DFT results

Within r²SCAN, C$_{9}$H$_{7}$Mo$_{2}$N$_{7}$O$_{6}$ in P$\bar{1}$ is found to have an E$_{g}$ (r2SCAN, no SOC) of 2.30 eV.

Ni$_{2}$Te$_{3}$O$_{8}$ in C2/c was studied in HSE06, where its electronic part of the relative permittivity (ε$_{el}$) equals 4.13, its index of refraction (n) equals 2.03, its birefringence equals 0.207, its optical reflectivity at photon energies below E$_{g}$ equals 0.116 and its electronic polarizability equals 22.6 Å³ per formula unit.

ScTiPt$_{2}$Cu$_{2}$Al$_{2}$ in P$\bar{4}$m2 was studied in r²SCAN, where its electric field gradient V$_{zz}$ at Sc equals -0.45 ×10²¹ V/m², its EFG asymmetry (Sc) equals 0.00, its absolute value of eQV_zz/h at the scandium nucleus equals 2.39 MHz, its maximum scandium nuclear quadrupole resonance (NQR) frequency equals 0.511 MHz, its electric field gradient V$_{zz}$ at Ti equals 0.47 ×10²¹ V/m² and its EFG asymmetry (Ti) equals 0.00.

Within r2SCAN+rVV10, Sc6Sn2BiTe3 in C2/m is found to have a CIE L* of 70, a colour parameter a* of 0.00, a CIE b* of 2 and a C* value in CIELAB color space of 2.

Within r²SCAN, CaReF6 in R-3 is found to have a valence-band hole effective mass within the ab plane of 37 m₀.

Within r²SCAN, χ-WCo$_{3}$ ((0001) in-plane biaxial strain of -1%) is found to have a density of states N(E) averaged over approximately E$_{F}$ ± 0.2 eV of 0.579 states/eV per atom, a spin polarisation of the electronic states near the Fermi level of 16.28 %, a maximum local spin moment of 0.739 μ_B, a strain energy E$_{s}$ of 4.618 meV per atom and an avg. in-plane stress (+ = tension) of -6.748 GPa.

BaMgS$_{2}$ in Pmmn was studied in PET-MAD-S 1.6 (machine-learned potential), where its mean atomic volume equals 25.5 Å³ per atom.

RbSc5Te8 in C2/m was studied in M06-HF, where its calculated electronic band gap equals 5.86 eV.